Compound & Space group & System & Functional & Mean surface energy [J/m²] & Mean tensile surface stress averaged over directions [N/m] \\
\hline
La3NiSi3 & Imm2 & (011) surface, ending in La over Si and Ni and, on the other side, ending in La over La, Si and Si & DFT-r2SCAN & 1.34 & 1.3 \\